Calculated properties

r2SCAN run on orthorhombic Mg₃B₂N₄ in Ccce, no. 68 finished: conventional cell volume (36 atoms) = 517.7 Å³, volume per atom = 14.38 Å³
r²SCAN+D4 run on zincblende BSb finished: cell volume V = 143.8 Å³, number of formula units Z = 4, volume per atom = 17.97 Å³
r2SCAN run on cubic Ni₄Al₃Si₅ (nickel aluminum silicide) in P4̄3m, no. 215 finished: cell volume V = 161.3 Å³, number of formula units Z = 1
PET-OMat-S (machine-learned potential) run on full-Heusler MnNi₂Sn finished: unit cell volume = 220.7 Å³, number of formula units Z = 4
optB88-vdW run on cubic intermetallic MgScIr₄ in F4̄3m, no. 216 finished: unit cell volume = 402.4 Å³, number of formula units Z = 4
PBEsol run on cubic Zr₇AlN₂ (zirconium aluminum nitride) in Fm3̄m, no. 225 finished: cell volume (40 atoms) = 717.3 Å³, volume per atom = 17.93 Å³
HSE06+D3 run on K4Li2BiSb in Amm2 finished: unit cell volume = 532.2 Å³, number of atoms in the cell = 16
PBE run on orthorhombic Hf₂ZrNb₂N₅ (hafnium zirconium niobium nitride) in Immm, no. 71 finished: unit cell volume (Z = 2) = 228.8 Å³, volume per atom = 11.44 Å³
PBEsol run on orthorhombic Y₃Li₄Ge₄ (yttrium lithium germanide) in Immm, no. 71 finished: volume of the unit cell (22 atoms) = 400.2 Å³, volume per atom = 18.19 Å³
PET-OMAD-S (machine-learned potential) run on orthorhombic intermetallic ZnZr₂NiIn in Cmmm, no. 65 finished: unit cell volume (20 atoms) = 354.1 Å³
PET-OMat-S (machine-learned potential) run on hexagonal RuGe (ruthenium germanide) in P6/mmm, no. 191 finished: unit-cell volume = 100.9 Å³, number of formula units Z = 3
MACE-MPA-0 (machine-learned potential) run on monoclinic Pt₂NiPdGe₂Si₂ in Pm, no. 6 finished: cell volume V = 121.4 Å³, number of atoms in the cell = 8
optB88-vdW run on hexagonal intermetallic Ti₂CuAg₃ in P6̄m2, no. 187 finished: unit cell volume = 97.34 Å³, number of atoms in the cell = 6
OFR2 run on orthorhombic TaNbCN in Pmma, no. 51 finished: unit cell volume = 86.43 Å³, number of atoms in the cell = 8, volume per atom = 10.80 Å³
HSE06+D3 run on I3F in Cmc21 finished: volume of the unit cell = 624.7 Å³, number of formula units Z = 4
MACE-MPA-0 (machine-learned potential) run on orthorhombic TaW₄N₅ (tantalum tungsten nitride) in Amm2, no. 38 finished: cell volume V (20 atoms) = 200.3 Å³, volume per atom = 10.02 Å³
GFN1-xTB (tight binding) run on hexagonal SiC in P6₃/mmc, no. 194 finished: cell volume V = 61.87 Å³, number of formula units Z = 2
PBEsol run on tetragonal BaSrTi₂O₆ (barium strontium titanium oxide) in P4/mmm, no. 123 finished: cell volume = 122.4 Å³, number of atoms in the cell = 10
PET-MAD-S 1.6 (machine-learned potential) run on tetragonal Ga₃Al₂N₅ (gallium aluminum nitride) in I4̄m2, no. 119 finished: unit-cell volume = 219.9 Å³, number of formula units Z = 2
LDA run on tetragonal CuZrP₂ (copper zirconium phosphide) in P4/nmm, no. 129 finished: volume of the unit cell (Z = 2) = 115.4 Å³
r²SCAN+rVV10 run on tetragonal intermetallic BaPdIn₃ in I4mm, no. 107 finished: conventional cell volume = 266.6 Å³, number of formula units Z = 2
rVV10 run on monoclinic MgSb₂F₈ in C2/m, no. 12 finished: cell volume V (Z = 2) = 317.3 Å³
LDA run on monoclinic intermetallic La₂AuCu in Pm, no. 6 finished: cell volume = 98.38 Å³, number of atoms in the cell = 4, volume per atom = 24.59 Å³
r2SCAN run on Zr3OsCu in Cmcm finished: unit cell volume (20 atoms) = 371.4 Å³
rev-vdW-DF2 run on orthorhombic SiP in Cmc21 finished: unit cell volume (48 atoms) = 982.1 Å³
r²SCAN+D3(BJ) run on tetragonal Ba₂ScO₃Cl in P4/nmm, no. 129 finished: unit cell volume = 259.1 Å³, number of formula units Z = 2
HSE06 run on orthorhombic CdNiO₂ (cadmium nickel oxide) in Pmmm, no. 47 finished: volume of the unit cell (4 atoms) = 45.14 Å³
r2SCAN run on cubic intermetallic LaPb₆Bi in Fm3̄m, no. 225 finished: volume of the unit cell = 993.9 Å³, number of atoms in the cell = 32
GFN1-xTB (tight binding) run on h-BN in P63/mmc finished: conventional cell volume = 36.73 Å³, number of atoms in the cell = 4
r2SCAN run on cubic intermetallic CsAu in Pm3̄m, no. 221 finished: cell volume V (Z = 1) = 78.38 Å³, volume per atom = 39.19 Å³
r2SCAN run on monoclinic intermetallic Ag₃Rh₃Co₆Al₄ in Cm, no. 8 finished: cell volume V (32 atoms) = 428.3 Å³
r2SCAN run on Cu2CdSiTe2S2 in Fmm2 finished: unit cell volume = 745.6 Å³, number of formula units Z = 4